First-principles data

PET-OMat-S+D3(BJ) (machine-learned potential) gives Sb$_4$Se$_3$ (Pnma) (remark: doubtful: it relaxed to a cell whose proportions differ from the given one's by over 8%) an E$_{form}$ of -0.1 eV atom⁻¹.